Calculated properties

formula; space group; theory; result
LiCe2N3; Immm, orthorhombic; HSE06 hybrid DFT; calculated bandgap energy 0.5 eV
KNiMnOF5; Imm2; r2SCAN+U; "crystallographic density Dx 3.79 g/cm^3; energy above the convex hull of competing phases 152 meV/atom"